Simulation summary

## TiSn2S2Se4 (P3m1), at 3 GPa
r2SCAN+rVV10 results
median energy of the optical transitions: 3.302 eV

## CaTiPb2O6 (F-43m)
HSE06+BSE results
median energy of the optical transitions: 6.020 eV

## Ag4 C4 N4 S1 Te3 (Pm)
TASK results
median energy of the optical transitions: 6.478 eV

## Al1 Rb1 S2 (Ama2)
r²SCAN results
median energy of the optical transitions: 7.799 eV
energy relative to the Immm structure: 3.65 meV/atom

## Ba1 O12 Sc2 Te4 (P-1), uniaxial [100] strain of -3.6%, laterally clamped
mBEEF results
median energy of the optical transitions: 7.805 eV

## MgNb2O5 (Cmcm)
TM results
median energy of the optical transitions: 1.457 eV